Calculated properties

Ru5Ni [P-6m2], +2.4% uniaxial strain along [1-100] by r²SCAN -> frequency of the lowest Γ-point optical mode (negative values denote imaginary frequencies) 80.93 cm-1
Cd2OS [Cm] by SevenNet-l3i5 (machine-learned potential) -> frequency of the lowest Γ-point optical mode (negative values denote imaginary frequencies) 42.32 cm-1
Nb2ZnB6 [P6/mmm] by HSEsol -> frequency of the lowest Γ-point optical mode (negative values denote imaginary frequencies) 126.0 cm-1
MnSi2 [P6422], in the VSi2 lattice by r²SCAN -> frequency of the lowest Γ-point optical mode (negative values denote imaginary frequencies) 141.1 cm-1
Cu2PdFe [P4mm] by PET-OMat-S (machine-learned potential) -> frequency of the lowest Γ-point optical mode (negative values denote imaginary frequencies) 114.3 cm-1
La6C2InSb [Fm-3m] by PBEsol -> frequency of the lowest Γ-point optical mode (negative values denote imaginary frequencies) 34.64 cm-1
NiCu2 [I4/mmm], on the lattice of NiAu2 by PBEsol -> frequency of the lowest Γ-point optical mode (negative values denote imaginary frequencies) 81.77 cm-1
ZrMo2O8 [C2/c], -1% uniaxial strain along [100] by PBEsol -> frequency of the lowest Γ-point optical mode (negative values denote imaginary frequencies) 65.95 cm-1, average ε_∞ 4.932, direction-averaged n(0) 2.221
Sn2Nb [I4/mcm] by HSE06 -> frequency of the lowest Γ-point optical mode (negative values denote imaginary frequencies) 82.56 cm-1
IrCo3Al4 [P4/mmm] by r²SCAN -> frequency of the lowest Γ-point optical mode (negative values denote imaginary frequencies) 106.6 cm-1
Al2Mn5 [C2/m], pressure: 6 GPa by r²SCAN -> frequency of the lowest Γ-point optical mode (negative values denote imaginary frequencies) 200.7 cm-1
Ag2CdGeS2Te2 [Fmm2] by PET-MAD-S 1.6 (machine-learned potential) -> frequency of the lowest Γ-point optical mode (negative values denote imaginary frequencies) 22.59 cm-1